Computed values

Os(0001)/ZnWO4(010) (wolframite type) interface | r2SCAN+rVV10 (remark: this method failed a lab check: a work of adhesion's change between two substrates) | work of separation 1.26 J/m² | work of adhesion (at most twice the metal's surface energy) 1.26 J/m² | contact angle 131 degrees
Zr2NiZn (P4/mmm) | DFT (r2SCAN) | interband ε2 (0.5 eV) 82 | interband ε2 (0.75 eV) 47 | interband ε2 (1 eV) 38 | interband ε2 (1.25 eV) 32 | interband ε2 (1.5 eV) 22 | interband ε2 (2 eV) 18
Y5Cu3 (P4/mmm, No. 123) | DFT (r2SCAN) | mean Bader charge (Y) 1.12 e | mean Bader charge (Cu) -1.86 e
Ba2Mn3Bi2O2 (I4/mmm, No. 139) | DFT (r2SCAN) | field gradient Vzz (Ba) 0.72 ×10²¹ V/m² | field gradient's asymmetry (Ba) 0.36 | quadrupole coupling size (Ba) 4.09 MHz | highest NQR line (Ba) 2.09 MHz | field gradient Vzz (Bi) 7.73 ×10²¹ V/m² | field gradient's asymmetry (Bi) 0.13
Na4Er3YSe8 (R-3m, No. 166) | r2SCAN+rVV10 | formation energy -1.99 eV/atom
CaBiCuSe3 (P21/m) | r2SCAN+rVV10 | energy above hull 60 meV/atom | cohesive energy 3.77 eV/atom | density 6.18 g/cm³ | formation energy with spin-orbit coupling -0.889 eV/atom
Cu4GeO6 (C2, No. 5) | r2SCAN+U+rVV10 | barrier to sliding 2.88 meV/Å² | barrier to sliding, at the harder gap if there are two 2.88 meV/Å²
HfTaTi3Ir (R3m, No. 160) | DFT (r2SCAN) | density of states within about 0.4 eV of the Fermi level 0.933 states/eV per atom | highest zone-centre vibration of the computed cell 394.2 cm⁻¹ | energy of mixing from Ta2Ti3Ir and Hf2Ti3Ir in the R-3m structure -0.584 meV/atom
scheelite HoVO4, at 600 K | DFT (r2SCAN) | lattice thermal conductivity within one 100 nm grain (a) 3.0 W/(m K) | lattice thermal conductivity within one 100 nm grain (b) 3.0 W/(m K) | lattice thermal conductivity within one 100 nm grain (c) 2.6 W/(m K)
BiCd2SbO6 (R3, No. 146) | DFT (r2SCAN) | electron effective mass 0.61 m_e
HfZn3 (Pm-3m, No. 221) | DFT-PBEsol | lowest optical phonon at the zone centre (negative if imaginary) 111.1 cm⁻¹
Sc2PtAl4Ge2 (I4/mmm, No. 139) | PET-OMat-S (machine-learned potential) (remark: without LO-TO splitting) | highest zone-center phonon 346 cm-1
AgPdF4 (C2/m, No. 12), at 300 K | DFT (r2SCAN) | lattice thermal conductivity 2.1 W/(m K) | isotopically pure lattice thermal conductivity 2.1 W/(m K) | lattice thermal conductivity in 100 nm grains 2.0 W/(m K) | lattice thermal diffusivity 0.86 mm²/s | isochoric heat capacity 2.49 MJ/(m³ K) | heat capacity weighted anharmonic linewidth percent of frequency 7.2
LaCuMnSe3 (P21/m, No. 11) | DFT (r2SCAN) | largest spin moment within a sphere 4.40 μB
Mn6Ga2C (P4/mmm) | DFT (r2SCAN) | magnetisation 0.49 T | spin polarisation at Fermi level -17 %
SrCaPd2Al4Si2 (C2), +2.4% biaxial strain in the (100) plane, other dimensions held | HSE03+SOC | density of states within about 0.2 eV of the Fermi level 0.249 states/eV per atom